At the DFT (r2SCAN) level, the sodium barium oxide Na4BaO3 (space group R-3m, No. 166) shows a cell volume (hexagonal axes) of 377.0 Å³, a number of atoms in the cell of 24 and a volume per atom of 15.71 Å³.
According to DFT (PBE), CdZnSSe (space group P3m1) has a volume of the conventional unit cell (8 atoms) of 198.4 Å³.
According to DFT (PBE), CGe2PbSi2 (space group P3m1, No. 156) has a cell volume V (Z = 1) of 127.3 Å³.
According to PET-MAD-S 1.6 (machine-learned potential), Hf2OS3 (space group P21, No. 4) has a volume of the unit cell of 225.1 Å³ and a number of formula units Z of 2.
At the DFT (r2SCAN) level, spinel copper thiochromite shows a cell volume V of 952.0 Å³, a number of atoms in the cell of 56 and a volume per atom of 17.00 Å³.
At the r2SCANh level, KMnO2 (space group Pmmn) shows a unit cell volume (8 atoms) of 104.5 Å³ and a volume per atom of 13.06 Å³.
According to DFT (r2SCAN), the sodium neptunium fluoride Na2NpF6 (space group P321, No. 150) has a cell volume V (9 atoms) of 112.4 Å³.
At the SevenNet-0 (machine-learned potential) level, SrAu2Sn2 intermetallic (space group P-1, No. 2) shows a unit cell volume of 132.2 Å³, a number of formula units Z of 1 and a volume per atom of 26.43 Å³.
At the DFT (PBEsol) level, Au5Si (space group C2/m) shows a cell volume V (Z = 2) of 201.8 Å³ and a volume per atom of 16.82 Å³.
At the r2SCAN+rVV10 level, Cl2F2RbSb (space group P2/c, No. 13) shows a volume of the conventional unit cell (Z = 2) of 289.1 Å³.
According to DFT (r2SCAN), Ca5Cu4S7 (space group P-3m1) has a unit-cell volume (Z = 1) of 311.5 Å³.
At the PET-OMat-S (machine-learned potential) level, Zr4RhFe (space group I422) shows a cell volume V of 233.4 Å³ and a number of formula units Z of 2.